Fd-3m C(111) on Fm-3m Al(111) was studied in r²SCAN+rVV10 (remark: this method missed its lab check), where its normal component of the film's electronic dielectric tensor equals 5.83.
the iridium silicide IrSi [P2_1/c] was studied in optB88-vdW, where its DOS within ~0.2 eV of EF equals 0.108 states/eV per atom.